Calculated properties

When Mg$_\text{Al}$ in AlGaSb$_{2}$ (I$\bar{4}$2d) is calculated with r2SCAN+rVV10 with HSE06 band edges, the trap level E$_{t}$ − E$_{v}$ (0/1-) is 0.02 eV and the trap depth E$_{c}$ − E$_{t}$ (0/1-) is 1.39 eV.

When electrons in the conduction band of HgAsP (R3m) is calculated with r2SCAN with spin–orbit coupling (remark: The undoped crystal's own electrons and holes change the coefficient by 10 μV/K or more up to 10¹⁸ per cm³ at 600 K and up to 10¹⁹ at 900 K, and the second set's often at heavier doping and lower temperature too. Those values hang on the gap, and on giving electrons and holes the same relaxation time. r2SCAN usually makes a gap too narrow. HSE06 gives these bands a gap of 0.70 eV), the Seebeck coefficient at 900 K and a carrier concentration of 1e+18 cm⁻³ is -156 μV K⁻¹, the Seebeck coefficient at 900 K and a carrier concentration of 1e+19 cm⁻³ is -327 μV K⁻¹, the Seebeck coefficient at 900 K and a carrier concentration of 1e+20 cm⁻³ is -256 μV K⁻¹ and the Seebeck coefficient at 900 K and a carrier concentration of 1e+21 cm⁻³ is -104 μV K⁻¹.

We ran r2SCAN meta-GGA on CdPt$_{3}$ (Pm$\bar{3}$m) and found that its PDOS(E$_{F}$) of platinum 5d orbitals per eV per atom of Pt is 1.04 and its PDOS(E$_{F}$) of cadmium 4d orbitals per eV per atom of Cd is 0.026.

When NbCsSe$_{3}$ (Cmc2$_{1}$) is calculated with r2SCAN+rVV10, the principal EFG component V$_{zz}$ at the Cs site is 3.15 ×10²¹ V/m², the η of the EFG at Cs is 0.11, the Cs quadrupolar coupling magnitude is 0.262 MHz, the max. NQR freq. (Cs) is 0.056 MHz, the principal EFG component V$_{zz}$ at the Nb site is -6.26 ×10²¹ V/m² and the η of the EFG at Nb is 0.17.

When a two-dimensional crystal of ZrS$_{2}$Br$_{2}$ (P$\bar{1}$) (2 layers) is calculated with PET-OMAD-S+D3(BJ) (machine-learned potential), the cleavage energy is 0.42 J m⁻².

We ran r2SCAN meta-GGA on GaZn$_{2}$Fe$_{6}$ (C2/m) (remark: elastically unstable) and found that its volumetric mass density is 7.98 g/cm³.

We ran r2SCAN+rVV10 on ThLi$_{6}$K$_{2}$Te$_{6}$ (R$\bar{3}$) and found that its volume is 28.5 Å³/atom.

When Cu$_{6}$LuO$_{8}$ (Fm$\bar{3}$m) is calculated with r2SCAN meta-GGA, the average QTAIM atomic volume of Lu is 10.9 Å³, the average QTAIM atomic volume of Cu is 14.0 Å³ and the average QTAIM atomic volume of O is 11.8 Å³.